Computed values

At the r²SCAN+U level, NiO (Fm-3m) shows an α$_V$/3 at 100 K of 3.3 10⁻⁶/K, an α$_V$/3 at 200 K of 7.7 10⁻⁶/K, an α$_V$/3 at 300 K of 9.8 10⁻⁶/K, an α$_V$/3 at 400 K of 10.7 10⁻⁶/K, an α$_V$/3 at 500 K of 11.2 10⁻⁶/K and an α$_V$/3 at 700 K of 11.6 10⁻⁶/K. Experiment gives it a linear thermal expansion coefficient of 13.5 10⁻⁶/K (NaCl type, mean coefficient on heating, labelled alpha-1000).

According to r²SCAN+rVV10, BaHf$_4$Lu$_2$S$_{12}$ (P-3, no. 147) has a formation energy from the elements of -2.02 eV/atom.